## ordered In0.4Al0.6N [R-3m, rhombohedral], [11-20] axis strained by +2%, remaining dimensions unchanged
DFT-PBEsol results
calculated smallest direct gap: 2.206 eV

## BaMg5Si3 [Cmcm, orthorhombic], temperature: 300 K
DFT-r2SCAN results
lattice thermal conductivity (a): 2.2 W/(m K)
lattice thermal conductivity (b): 1.4 W/(m K)
lattice thermal conductivity (c): 1.7 W/(m K)

## Li4TiIrO6 [C2, monoclinic]
DFT-r2SCAN results
field gradient Vzz (Ti): 2.04 ×10²¹ V/m²
field gradient's asymmetry (Ti): 0.37
quadrupole coupling size (Ti): 12.2 MHz
highest NQR line (Ti): 2.57 MHz

## Tl(IO3)3 [R-3]
r2SCAN and r2SCAN+rVV10 results
electronic permittivity: 4.34
ionic permittivity: 10.4
refractive index: 2.08
birefringence: 0.197
reflectance below the gap: 0.124
electronic polarisability: 24.8 Å³ per formula unit

## ordered Cd0.5Zn0.5Se [Pnma, orthorhombic], (015) surface plane, top layer Zn, then Se
r2SCAN+rVV10 results
outer atoms move out from slab middle (Zn): -0.52 Å

## Y2AgGa3 [P63/mmc, hexagonal]
DFT-r2SCAN results
states at the Fermi level per eV per atom of its element (Y 4d): 0.74
states at the Fermi level per eV per atom of its element (Ag 4d): 0.077
states at the Fermi level per eV per atom of its element (Ga 4s): 0.017
states at the Fermi level per eV per atom of its element (Ga 4p): 0.24

## CaIn2Si2O8 [P21/c]
DFT-r2SCAN results
elastic constant (C44): 37.1 GPa
elastic constant (C55): 33.4 GPa
elastic constant (C66): 46.7 GPa
elastic constant (C15): -0.4 GPa
elastic constant (C25): 8.8 GPa
elastic constant (C35): 6.0 GPa

## ordered Sn0.5Si0.5HfO4 [C2/m, monoclinic]
DFT-r2SCAN results
remark: without LO-TO splitting
highest zone-center phonon frequency: 823 cm⁻¹

## Ag2CuSn [Amm2, orthorhombic]
DFT-PBEsol results
volume: 17.5 Å³ per atom

## SmCu2Ge2 [I4/mmm, tetragonal]
DFT-r2SCAN results
states at the Fermi level per eV per atom of its element (Sm 5d): 0.39
states at the Fermi level per eV per atom of its element (Cu 3d): 0.088
states at the Fermi level per eV per atom of its element (Ge 4s): 0.019
states at the Fermi level per eV per atom of its element (Ge 4p): 0.24

## Ca2IrO4 [Cmmm, orthorhombic]
DFT-r2SCAN results
formation energy: -2.25 eV per atom

## K4Nb2OS10 [Pca21, orthorhombic]
r2SCAN+rVV10 results
field gradient Vzz (O): -2.91 ×10²¹ V/m²
field gradient's asymmetry (O): 0.42
quadrupole coupling size (O): 1.80 MHz
highest NQR line (O): 0.523 MHz